We ran DFT-r2SCAN on Y2Pt9Ge in P4/mmm, #123 and found that its energy above hull is 77 meV/atom, its cohesive energy is 6.05 eV/atom, its states at Fermi level is 0.52 per eV per atom, its unenhanced Sommerfeld coefficient is 14.8 mJ/(mol K²), its density is 16.79 g/cm³ and its formation energy with spin-orbit coupling is -0.732 eV/atom.
We ran DFT-r2SCAN on La12Mn5C15 in P-62m, #189 and found that its energy above hull is 16 meV/atom, its cohesive energy is 5.85 eV/atom, its states at Fermi level is 0.20 per eV per atom, its unenhanced Sommerfeld coefficient is 15.4 mJ/(mol K²) and its density is 6.20 g/cm³.
When 65.4ZnO·15.1Ga2O3·10.7Al2O3·8.8ZrO2 glass is calculated with r2SCAN+rVV10 (remark: a learned potential made the glass), the vibrational entropy at 300 K is 2.47 k_B per atom and the zero-point energy is 68.0 meV/atom.
When BaCuScS3 in Cmcm is calculated with r2SCAN, harmonic, the ratio of the lowest phonon gap's upper edge to its lower (1 if there is no gap) by r2SCAN is 1, the zero-point energy by r2SCAN is 34.6 meV per atom and the vibrational entropy at 298 K by r2SCAN is 190.8 J/(mol K).
We ran PBEsol+DMFT on Nb2CSe2 in R-3m, #166 and found that its electronic heat capacity coefficient γ is 2.860 mJ/(mol K²).
We ran DFT-PBEsol on ScInN2 in P4/nmm, #129 and found that its lowest optical phonon at the zone centre (negative if imaginary) is 114.0 cm⁻¹, its mean linear thermal expansion coefficient at 300 K is 9.196 10⁻⁶/K, its thermal expansion coefficient across the c axis at 300 K is 9.487 10⁻⁶/K, its thermal expansion coefficient along the c axis at 300 K is 8.614 10⁻⁶/K, its mean Grüneisen parameter at 300 K is 1.912 and its heat capacity at constant pressure at 300 K is 81.72 J/(mol K).
When Y3Au4Si4 in Immm, #71 is calculated with DFT-r2SCAN, the energy above hull is 0.0 meV/atom, the cohesive energy is 4.86 eV/atom, the states at Fermi level is 0.31 per eV per atom, the unenhanced Sommerfeld coefficient is 8.0 mJ/(mol K²), the density is 8.96 g/cm³ and the formation energy with spin-orbit coupling is -0.825 eV/atom.
When Rb3CdPb4 in Pmmn, #59 is calculated with DFT-r2SCAN, the energy above hull is 20 meV/atom, the cohesive energy is 2.10 eV/atom, the states at Fermi level is 0.32 per eV per atom, the unenhanced Sommerfeld coefficient is 5.92 mJ/(mol K²), the density is 5.81 g/cm³ and the formation energy with spin-orbit coupling is -0.304 eV/atom.
When Cd2P3I in C2/c, #15 is calculated with DFT-r2SCAN, the vibrational entropy (50 K) is 36.6 J/(mol K), the vibrational entropy (100 K) is 87.0 J/(mol K), the vibrational entropy (200 K) is 160.8 J/(mol K), the vibrational entropy (298 K) is 212.4 J/(mol K), the vibrational entropy (600 K) is 311.4 J/(mol K) and the vibrational entropy (1000 K) is 386.4 J/(mol K).
When URuAl in P-62m is calculated with DFT-r2SCAN, the cohesive energy is 5.59 eV/atom, the states at Fermi level is 1.03 per eV per atom, the unenhanced Sommerfeld coefficient is 7.29 mJ/(mol K²), the density is 11.01 g/cm³ and the formation energy with spin-orbit coupling is -0.514 eV/atom. In the lab, it shows a Sommerfeld coefficient of 45 mJ/(mol K²) (ZrNiAl type, low-temperature C/T, lowest T or extrapolated to 0 K).
When SmCo2P2 in I4/mmm, #139 (+1.6% uniaxial strain along [001]) is calculated with PBEsol+DMFT, the electronic heat capacity coefficient γ is 35.615 mJ/(mol K²).
We ran PBEsol+DMFT on SrMo2Ge2C in P4/mmm, #123 and found that its electronic heat capacity coefficient γ is 10.092 mJ/(mol K²).
When MnAl2TeO8 in Cmmm, #65 is calculated with r2SCAN+U, the vibrational entropy (50 K) is 2 J/(mol K), the vibrational entropy (100 K) is 20 J/(mol K), the vibrational entropy (200 K) is 83 J/(mol K), the vibrational entropy (298 K) is 151 J/(mol K), the vibrational entropy (600 K) is 317 J/(mol K) and the vibrational entropy (1000 K) is 460 J/(mol K).
When MgZrNi4 in F-43m is calculated with PBEsol+DMFT, the electronic heat capacity coefficient γ is 8.874 mJ/(mol K²).
We ran DFT-r2SCAN on Sr2Pt4In3Bi in P-4m2, #115 and found that its energy above hull is 60 meV/atom, its cohesive energy is 4.32 eV/atom, its states at Fermi level is 0.38 per eV per atom, its unenhanced Sommerfeld coefficient is 9.0 mJ/(mol K²), its density is 10.44 g/cm³ and its formation energy with spin-orbit coupling is -0.698 eV/atom.
When LiSmEuS3 in C2/m, #12 is calculated with DFT-r2SCAN, the energy above hull is 0.0 meV/atom, the states at Fermi level is 0.28 per eV per atom, the unenhanced Sommerfeld coefficient is 4.02 mJ/(mol K²), the density is 4.97 g/cm³ and the net moment without the 4f moments of Sm is 0.00 μB per formula unit.